InC3Te (space group R-3m)
functional: rev-vdW-DF2
volume of the unit cell (hexagonal axes): 609.3 Å³
number of atoms in the cell: 30
volume per atom: 20.31 Å³

Mg3Sb2 (space group P-3m1)
functional: PW91
unit cell volume: 134.6 Å³
number of formula units Z: 1

Sc₂PdZn (space group Fm3̄m)
functional: PET-MAD-S 1.6 (machine-learned potential)
unit cell volume: 289.1 Å³
number of atoms in the cell: 16
volume per atom: 18.07 Å³

SrMnSiO₄ (space group P2₁2₁2₁)
functional: PBE+U
unit cell volume: 396.8 Å³
number of formula units Z: 4

CsSnAs (space group P6₃mc)
functional: r²SCAN
unit cell volume (6 atoms): 217.2 Å³

HfMo₂Si₂C₅ (space group P3m1)
functional: PBEsol
volume of the conventional unit cell: 123.0 Å³
number of atoms in the cell: 10

SrMg₂In₂ (space group P4/nmm)
functional: r²SCAN
unit cell volume (10 atoms): 280.7 Å³
volume per atom: 28.07 Å³

Be₂(BO₃)F (space group R32)
functional: PBE
unit cell volume (hexagonal axes, 21 atoms): 218.8 Å³

CdHg4S4Se (space group R3m)
functional: PET-OMAD-S (machine-learned potential)
unit cell volume (hexagonal axes): 775.8 Å³
number of formula units Z: 3

BeAg2SnTe4 (space group I-4)
functional: r²SCAN
cell volume V (Z = 2): 485.0 Å³
volume per atom: 30.31 Å³

Mg₆Pd₅As (space group Immm)
functional: r²SCAN
cell volume V (24 atoms): 388.3 Å³

VW₃Cr₄ (space group P4/mmm)
functional: r²SCAN
cell volume: 107.4 Å³
number of atoms in the cell: 8
volume per atom: 13.43 Å³

cubic GeTe
functional: rVV10
volume of the unit cell (8 atoms): 226.4 Å³

KGdGeTe₄ (space group P2₁)
functional: r²SCAN
conventional cell volume: 507.5 Å³
number of atoms in the cell: 14
volume per atom: 36.25 Å³

L10 PdNi (space group P4/mmm)
functional: MACE-MPA-0 (machine-learned potential)
cell volume V: 26.49 Å³
number of atoms in the cell: 2
volume per atom: 13.25 Å³

Ti3NbN4 (space group Pm-3m)
functional: r²SCAN
volume of the unit cell: 78.72 Å³
number of formula units Z: 1